Computed values

| formula | space group | system | functional | remark | result | lab value |
|---|---|---|---|---|---|---|
| TlBiSe₄ | P4/nbm, no. 125 | - | r²SCAN+rVV10 | - | magnetic moment 0.0 μB/atom | - |
| CsCu2Sc3Se6 | C2/m | - | DFT (r2SCAN) | - | computed band gap 0.8 eV | - |
| Mg₈Cu₂Ag | C2/m, no. 12 | - | DFT (r2SCAN) | - | absorption of a small sphere in water (400 to 700 nm) 7.6 μm²/μm³; absorption of a small sphere in water (700 to 1350 nm) 2.4 μm²/μm³ | - |
| MgSc₂HfS₆ | R3, no. 146 | mobile electrons | r²SCAN + SOC | - | highest power factor over relaxation time (300 K) 23 ×10¹⁰ W/(m K² s); highest power factor over relaxation time (600 K) 42 ×10¹⁰ W/(m K² s); highest power factor over relaxation time (900 K) 50 ×10¹⁰ W/(m K² s) | - |
| CdZnCo2F8 | Cmmm | at 300 K | r²SCAN+U | - | median free path (heat carriers) 9.7 nm; median speed (heat carriers) 2.5 km/s; median lifetime (heat carriers) 3.3 ps | - |
| CaAu7 | Fm-3m | - | DFT (r2SCAN) | - | unscreened plasma energy of free electrons 6.65 eV; plasmonic quality −ε1/ε2 at 633 nm 1.3; sunlight absorbed by an opaque piece 26 %; daylight through a 10 nm film 39 %; mean interband ε2 from 800 to 2500 nm 36 | - |
| hexagonal La(0001) on a trigonal MgBr₂(0001) substrate | - | - | r²SCAN+rVV10 | - | shortest distance across 3.52 Å; interface dipole 0.93 eV | - |
| wurtzite-stannite Cu2HgGeS4 | Pmn21 | Cu on Hg's site | r²SCAN with HSE06 band edges | - | transition level above valence band (0/-1) 0.05 eV; transition level below conduction band (0/-1) 1.13 eV | - |
| Te8S | C2 | temperature: 300 | Boltzmann equation in r²SCAN+rVV10 | - | mean lattice thermal conductivity at 300 K by the Boltzmann equation in r2SCAN 1.10 W/(m K); lattice thermal conductivity in its worst direction at 300 K by the Boltzmann equation in r2SCAN 0.83 W/(m K); ratio of the best direction's lattice thermal conductivity to the worst's at 300 K by the Boltzmann equation in r2SCAN 1.78; mean width of the phonons, as a share of their frequency, at 300 K by the Boltzmann equation in r2SCAN 2.36 %; share of the lattice thermal conductivity that is tunnelling between modes at 300 K by the Boltzmann equation in r2SCAN 8.63 % | - |
| Ag₄ClF₃ | Pmmn, no. 59 | - | DFT (r2SCAN) | - | nearest neighbours (Ag–F) 2.33 Å; nearest neighbours (Ag–Cl) 2.55 Å | - |
| AlPSe₄ | C2/c, no. 15 | - | r²SCAN+rVV10 | - | formation energy -0.5 eV/atom | - |
| Fm-3m Fe3Si(111) on P63/mmc MoSe2(0001) | - | - | r²SCAN+rVV10 | this method failed a lab check: work of separation | work of separation 1.31 J/m² | - |
| LiGaS2 | Pna21 | bands: hse06, direction: fastest, kelvin: 300, field: 100, length: 50, height: 0.55 | ensemble Monte Carlo (on r²SCAN's valleys corrected by HSE06, with an input set by hand) | with an input chosen by hand | maximum drift velocity of electrons 1.339 10⁷ cm/s; field at which electrons reach 90% of their maximum velocity 140 kV/cm; field at the electrons' peak velocity 210 kV/cm; fall of the electrons' velocity between the field of its maximum and twice that field 27 %; drift velocity of electrons at 100 kV/cm 1.04 10⁷ cm/s; mean energy of electrons at 100 kV/cm 0.072 eV | - |
| Mn₄Fe₃Al | Fmmm, no. 69 | double counting: fixed, bands: r2scan, kelvin: 600 | r²SCAN+DMFT at 600 K with a fixed double counting | - | resistivity's change with a tenth of the assumed scattering rate 8 %; paramagnet's power factor at 600 K by DMFT 0.0 μW/(cm K²); paramagnet's electronic thermal conductivity at 600 K by DMFT 15.5 W/(m K) | - |
| GaP₀.₄₃₇₅As₀.₅₆₂₅/Al₀.₅₆₂₅In₀.₄₃₇₅P heterojunction grown on AlAs₀.₅P₀.₅(110) | - | - | HSE06 + SOC | - | electron barrier from the first layer into the second -0.406 eV; hole barrier from the first layer into the second 0.518 eV; computed first layer's gap 1.894 eV; computed second layer's gap 2.005 eV | - |
| Ca₅Bi₃F | I4/mcm, no. 140 | Te_Bi defect, Wyck. 8h, x/a = 0.34, y/b = 0.84, z/c = 0 | hybrid DFT (HSE06) | - | transition level above valence band (+1/0) 0.42 eV; transition level below conduction band (+1/0) 0.00 eV | - |
| α-cristobalite SiO₂ | P4₁2₁2, no. 92 | applied [001]–[110] shear of +4.5% | HSE06+BSE | - | binding energy of the lowest direct exciton 1.358 eV; refractive index at 589 nm with excitons 1.567 | unstrained SiO2 (low-cristobalite, P41212): refractive index = 1.484 (at 589 nm, 298 K, synthetic, mean index, white light, immersion); unstrained SiO2 (α-quartz, P3121): exciton binding energy = 0.6 eV (single crystal, approximate, absorption edge minus first exciton peak) |
| Ba₄SeS₃ | Cmmm, no. 65 | V_Se defect | r²SCAN+rVV10 with HSE06 band edges | further charges may be stable | unpaired electrons (charge +2) 0.00; unpaired electrons (charge +1) 1; unpaired electrons (charge 0) 0.00 | - |
| MgNi₂O₃ | C2/m, no. 12 | - | DFT (r2SCAN) | doubtful | electron effective mass 1.64 m_e | - |
| CsNdTe₂ | R-3m, no. 166 | mobile electrons | hybrid DFT (HSE06) | - | Seebeck coefficient at 300 K (doping 1e+18 per cm³) -516 μV/K; Seebeck coefficient at 300 K (doping 1e+19 per cm³) -320 μV/K; Seebeck coefficient at 300 K (doping 1e+20 per cm³) -141 μV/K; Seebeck coefficient at 300 K (doping 1e+21 per cm³) -40 μV/K | - |
| PtSi2 | C2/m | - | DFT (r2SCAN) | - | computed band gap with spin-orbit coupling 0.00 eV | - |
| Zr₃Ru | P4/mmm, no. 123 | - | DFT (r2SCAN) | - | plasma frequency 4.77 eV; rms Fermi velocity 4.52 ×10⁵ m/s; resistivity times mean free path 10.3 ×10⁻¹⁶ Ω m²; lowest plasma frequency 3.87 eV; highest plasma frequency 5.16 eV; resistivity times mean free path along best axis 8.77 ×10⁻¹⁶ Ω m² | - |
| CaPdF₆ | Fm-3m, no. 225 | - | SevenNet-l3i5 (machine-learned potential) | - | lowest optical phonon at the zone centre (negative if imaginary) -66.65 cm⁻¹ | - |
| NaBi₂Cl₇ | P-1, no. 2 | - | r²SCAN+rVV10 | - | electrons per atom (filled shells, Bi 6s) 2.0; band centre from the valence band top (filled shells, Bi 6s) -8.73 eV; electrons per atom (filled shells, Bi 6p) 1.8; electrons per atom (filled shells, Cl 3p) 5.5; band centre from the valence band top (filled shells, Cl 3p) -1.51 eV | - |
| CaCuAu | P-6m2, no. 187 | - | DFT (r2SCAN) | - | quadrupole coupling size (Cu) 26.6 MHz; highest NQR line (Cu) 13.3 MHz | - |
| Ba₃W₂O₉ | R-3c, no. 167 | - | r²SCANh | - | formation energy -2.9 eV/atom | - |
| Ba₅Si₈O₂₁ | C2/c, no. 15 | V_O defect, 8f site at (0.2, 0.39, 0.65) | r²SCAN with HSE06 band edges | further charges may be stable; The perfect crystal gains by a distortion that a defect or a carrier set off in another calculation, so it is probably unstable at 0 K, and these numbers are for the undistorted form | transition level above valence band (+2/0) 1.89 eV; transition level below conduction band (+2/0) 4.41 eV | - |
| Sr3P3N7 | P2/c | - | DFT (r2SCAN) | without LO-TO splitting | highest zone-center phonon 1105 cm-1 | - |
| Sc2Ni2Si | Immm | - | DFT (r2SCAN) | - | interband ε2 (0.5 eV) 37; interband ε2 (0.75 eV) 35; interband ε2 (1 eV) 24; interband ε2 (1.25 eV) 22; interband ε2 (1.5 eV) 23; interband ε2 (2 eV) 16 | - |
| monoclinic ZrO₂ | - | Sc_Zr-Ta_Zr | DFT (r2SCAN) | - | binding energy (positive if they attract) (Sc_Zr(-1) + Ta_Zr(+1) → Sc_Zr–Ta_Zr(0)) 0.24 eV; binding energy (positive if they attract) (Sc_Zr(-1) + Ta_Zr(0) → Sc_Zr–Ta_Zr(-1)) 0.05 eV | - |
| Y₂Zn₆In | P-3m1, no. 164 | - | DFT (r2SCAN) | - | absorption of a small sphere in water (400 to 700 nm) 17 μm²/μm³; absorption of a small sphere in water (700 to 1350 nm) 4.3 μm²/μm³ | - |
| Sr₂CoRh | R3m, no. 160 | - | DFT-PBEsol | - | shear modulus 12 GPa; Young's modulus 33 GPa | - |